Calculated properties

chalcopyrite lithium gallium selenide
functional: DFT (LDA)
conduction-band effective mass: 0.23 mₑ

rock salt lanthanum arsenide (No. 225)
functional: DFT-r2SCAN
B_0: 70 GPa
experiment: bulk modulus 92 GPa

Tl2CoPdF6 (P4/mmm)
functional: r²SCAN+U fit to orders, Monte Carlo
Néel temperature from energy mapping: 538 K

Hf2NiGa8 (P4/mmm)
functional: DFT-r2SCAN
B_0: 112 GPa

Rb3PdF5 (Pnma)
functional: DFT-HSE06
calculated E_g: 3.9 eV

LaGdSc2O6 (No. 26)
functional: DFT-PBE
calculated E_g: 3.2 eV

AsI3 (P21/c)
functional: r²SCAN+D4
enthalpy of formation: -0.2 eV atom⁻¹
experiment: AsI3 (D0_5, trigonal, R-3): formation enthalpy -58.2 kJ/mol (298 K)

Ni2PdBr6 (No. 12), double counting: following, kelvin: 600
functional: PBEsol+DMFT at 600 K, paramagnetic
paramagnetic bandgap E_g calculated with DMFT: 0.9 eV
maximum single-axis long-lived local moment of the paramagnetic phase from DMFT: 1.9 Bohr magnetons
maximum DMFT instantaneous local moment √⟨m_z²⟩: 1.90 Bohr magnetons

Zr2I3Cl (No. 11)
functional: r²SCAN+rVV10
net magnetization: 0.0 Bohr magnetons per atom

KCuCl2 (No. 140)
functional: PBEsol, harmonic
lowest zone-centre optic phonon wavenumber calculated with PBEsol (negative when imaginary): -21 cm⁻¹
PBEsol maximum zone-center phonon frequency without the nonanalytic term: 403 cm⁻¹
lowest phonon frequency at cell-doubling q-points (PBEsol, negative if imaginary): -16 cm⁻¹
most negative imaginary-mode wavenumber calculated with the PBEsol functional (0 if none): -21 cm⁻¹
PBEsol highest phonon frequency ω_max: 409 cm⁻¹

CoMnO2 (No. 166)
functional: r²SCAN+U
density: 5.89 g cm⁻³

Ti2TaRe (No. 139)
functional: DFT-r2SCAN
density: 11.74 g cm⁻³
E_coh: 6.46 eV atom⁻¹
total density of states (TDOS) at E_F: 0.81 per eV per atom